crystal	space group	theory	remark	S (undoped, 600 K) [μV/K]	S (undoped, 900 K) [μV/K]
As1 Ba1 Ca1 Mg1 P1	Cmc21, orthorhombic	r2SCAN with spin–orbit coupling	The undoped crystal's own electrons and holes change the coefficient by 10 μV/K or more up to 10¹⁸ per cm³ at 900 K, and the second set's often at heavier doping and lower temperature too. Those values hang on the gap, and on giving electrons and holes the same relaxation time. r2SCAN usually makes a gap too narrow. HSE06 gives these bands a gap of 1.29 eV	-210	-174